Simulation summary

With r2SCAN meta-GGA, we obtain for rock salt cadmium monoxide a cell volume (8 atoms) of 104.2 Å³.
With r2SCAN meta-GGA, we obtain for KAu(IO₃)₄ in C2 a cell volume of 585.4 Å³, a number of formula units Z of 2 and a volume per atom of 16.26 Å³.
With OFR2, we obtain for Cu₆S₂Se in I4/mmm a cell volume of 261.1 Å³ and a number of atoms in the cell of 18.
Calculations on zinc indium telluride (ZnIn₂Te₄) in I-42m with DFT (PBEsol) yield a cell volume of 461.6 Å³ and a number of formula units Z of 2.
Calculations on Sr₂AuSn₆ in Amm2 with r2SCAN meta-GGA yield a cell volume (18 atoms) of 527.9 Å³.
With r2SCAN meta-GGA, we obtain for Th₆IrSn₂ in P-62m a cell volume of 264.4 Å³ and a number of atoms in the cell of 9.
Calculations on Hg2Pd3VSe6 in P-3m1 with r2SCAN meta-GGA yield a cell volume (Z = 1) of 252.8 Å³.
Calculations on Zr2TiCu in P4/mmm with r2SCAN meta-GGA yield a cell volume of 74.90 Å³ and a number of atoms in the cell of 4.
With GFN1-xTB (tight binding), we obtain for 8H-carborundum a cell volume of 180.5 Å³, a number of atoms in the cell of 16 and a volume per atom of 11.28 Å³.
With r²SCAN+rVV10, we obtain for HgZn3Te4 in R3m a cell volume (hexagonal axes, 24 atoms) of 712.5 Å³.
With vdW-DF3-opt2, we obtain for Mn5Si3-type Zr5Si3 in P63/mcm a cell volume (Z = 2) of 304.6 Å³.
Calculations on Ag₄CoNi₃O₈ in C2/m with PBE+U yield a cell volume (Z = 2) of 351.7 Å³.
With DFT (PBE), we obtain for KScTi₂O₆ in P4/mmm a cell volume of 115.6 Å³ and a number of formula units Z of 1.
With r2SCAN meta-GGA, we obtain for Zr₂Hf₂S₇Se in Cm a cell volume of 570.2 Å³ and a number of formula units Z of 2.
With PET-OMat-S (machine-learned potential), we obtain for YSc₂In₃N₆ in Cm a cell volume of 307.4 Å³, a number of formula units Z of 2 and a volume per atom of 12.81 Å³.
Calculations on AgGa3P2Se2 in P-4m2 with DFT (PBEsol) yield a cell volume of 177.1 Å³, a number of atoms in the cell of 8 and a volume per atom of 22.14 Å³.
With BLYP, we obtain for pyrite-type osmium(IV) sulfide a cell volume (Z = 4) of 194.3 Å³ and a volume per atom of 16.19 Å³.
With r2SCAN meta-GGA, we obtain for Sc₄AsTe₂Se in I4/mmm a cell volume (16 atoms) of 373.7 Å³.
With HSE06 hybrid DFT, we obtain for AuAg₂ in C2/m a cell volume (Z = 4) of 211.7 Å³.
With TM, we obtain for Ti₃GaAl₂ in Cmmm a cell volume of 188.0 Å³ and a number of atoms in the cell of 12.
Calculations on CaCuGa₂Si in C2 with DFT (PBEsol) yield a cell volume (10 atoms) of 173.5 Å³.
With DFT (PBE), we obtain for ZnCu in Pmma a cell volume (Z = 2) of 52.14 Å³.
Calculations on ordered Cu₂Sn₀.₅Si₀.₅S₃ in Cm with HSE06 hybrid DFT yield a cell volume (24 atoms) of 459.1 Å³ and a volume per atom of 19.13 Å³.
With optB88-vdW, we obtain for SrRu2Se6 in P-31m a cell volume (9 atoms) of 210.2 Å³ and a volume per atom of 23.36 Å³.
With SevenNet-0 (machine-learned potential), we obtain for RbNa2P in R-3m (remark: doubtful: it relaxed to a cell whose proportions differ from the given one's by over 8%) a cell volume (hexagonal axes, Z = 3) of 380.5 Å³.
Calculations on Ru₆PtNi₂ in P-3m1 with HSE06 hybrid DFT yield a cell volume (Z = 1) of 117.2 Å³.
With TPSS, we obtain for Al3In in Pm-3m a cell volume of 74.59 Å³ and a number of formula units Z of 1.
Calculations on rhombohedral chromic bromide with PBE+D3 (remark: D3 may have made this false) yield a cell volume (hexagonal axes) of 626.6 Å³ and a number of formula units Z of 6.
With r²SCAN+rVV10, we obtain for Al₂VS₄ in R-3m a cell volume (hexagonal axes) of 417.9 Å³ and a number of formula units Z of 3.
Calculations on CaMg₄Te₅ in R-3m with r²SCAN+rVV10 yield a cell volume (hexagonal axes) of 814.2 Å³ and a number of formula units Z of 3.
With PET-OMat-S (machine-learned potential), we obtain for LiZrIrGe in F-43m a cell volume of 248.0 Å³ and a number of atoms in the cell of 16.
With r2SCAN meta-GGA, we obtain for Pt₂SnSb in P-6m2 a cell volume (Z = 1) of 82.16 Å³ and a volume per atom of 20.54 Å³.